{"formula": "Li6CoO4", "sg": "P42/nmc", "xc": "r2SCAN+U", "per-axis rms displacement of Li atoms from equilibrium at 0 K [angstrom]": 0.079, "per-axis rms displacement of Co atoms from equilibrium at 0 K [angstrom]": 0.042, "per-axis rms displacement of O atoms from equilibrium at 0 K [angstrom]": 0.056}
{"formula": "LaAgTe2 (lanthanum silver telluride)", "sg": "P21/c", "xc": "r2SCAN+rVV10", "per-axis rms displacement of Ag atoms from equilibrium at 0 K [angstrom]": 0.048, "per-axis rms displacement of La atoms from equilibrium at 0 K [angstrom]": 0.039, "per-axis rms displacement of Te atoms from equilibrium at 0 K [angstrom]": 0.040}
{"formula": "Ti5AlSb2 (titanium aluminum antimonide)", "sg": "I4/mcm", "xc": "r2SCAN meta-GGA", "per-axis rms displacement of Ti atoms from equilibrium at 0 K [angstrom]": 0.044, "per-axis rms displacement of Al atoms from equilibrium at 0 K [angstrom]": 0.048, "per-axis rms displacement of Sb atoms from equilibrium at 0 K [angstrom]": 0.035}
{"formula": "YRhB4 (yttrium rhodium boride)", "sg": "Pbam", "xc": "r2SCAN meta-GGA", "per-axis rms displacement of Y atoms from equilibrium at 0 K [angstrom]": 0.033, "per-axis rms displacement of Rh atoms from equilibrium at 0 K [angstrom]": 0.031, "per-axis rms displacement of B atoms from equilibrium at 0 K [angstrom]": 0.055}
{"formula": "Rb3BP2", "sg": "C2/c", "xc": "r2SCAN+rVV10", "per-axis rms displacement of Rb atoms from equilibrium at 0 K [angstrom]": 0.057, "per-axis rms displacement of B atoms from equilibrium at 0 K [angstrom]": 0.069, "per-axis rms displacement of P atoms from equilibrium at 0 K [angstrom]": 0.067}
{"formula": "copper(II) tetrachloroaluminate", "sg": "P21/c", "xc": "r2SCAN+rVV10", "per-axis rms displacement of Cu atoms from equilibrium at 0 K [angstrom]": 0.057, "per-axis rms displacement of Al atoms from equilibrium at 0 K [angstrom]": 0.060, "per-axis rms displacement of Cl atoms from equilibrium at 0 K [angstrom]": 0.068}
{"formula": "MnNiAs (manganese nickel arsenide)", "sg": "P-62m", "xc": "r2SCAN meta-GGA", "per-axis rms displacement of Mn atoms from equilibrium at 0 K [angstrom]": 0.047, "per-axis rms displacement of Ni atoms from equilibrium at 0 K [angstrom]": 0.046, "per-axis rms displacement of As atoms from equilibrium at 0 K [angstrom]": 0.039}
{"formula": "Ga4SnSb2Se", "sg": "I-42m", "xc": "r2SCAN+rVV10", "per-axis rms displacement of Ga atoms from equilibrium at 0 K [angstrom]": 0.046, "per-axis rms displacement of Sn atoms from equilibrium at 0 K [angstrom]": 0.040, "per-axis rms displacement of Sb atoms from equilibrium at 0 K [angstrom]": 0.039, "per-axis rms displacement of Se atoms from equilibrium at 0 K [angstrom]": 0.043}
{"formula": "SmBr3", "sg": "Cmcm", "xc": "r2SCAN+rVV10", "per-axis rms displacement of Sm atoms from equilibrium at 0 K [angstrom]": 0.038, "per-axis rms displacement of Br atoms from equilibrium at 0 K [angstrom]": 0.047}
{"formula": "HfZr2S6 (hafnium zirconium sulfide)", "sg": "C2/m", "xc": "r2SCAN+rVV10", "per-axis rms displacement of Hf atoms from equilibrium at 0 K [angstrom]": 0.035, "per-axis rms displacement of Zr atoms from equilibrium at 0 K [angstrom]": 0.041, "per-axis rms displacement of S atoms from equilibrium at 0 K [angstrom]": 0.049}
{"formula": "Mg3BiSb", "sg": "P21/m", "xc": "r2SCAN+rVV10", "per-axis rms displacement of Mg atoms from equilibrium at 0 K [angstrom]": 0.065, "per-axis rms displacement of Bi atoms from equilibrium at 0 K [angstrom]": 0.041, "per-axis rms displacement of Sb atoms from equilibrium at 0 K [angstrom]": 0.042}
{"formula": "Gd3Sc5O12 (gadolinium scandium oxide)", "sg": "Ia-3d", "xc": "r2SCAN meta-GGA", "per-axis rms displacement of Gd atoms from equilibrium at 0 K [angstrom]": 0.033, "per-axis rms displacement of Sc atoms from equilibrium at 0 K [angstrom]": 0.041, "per-axis rms displacement of O atoms from equilibrium at 0 K [angstrom]": 0.058}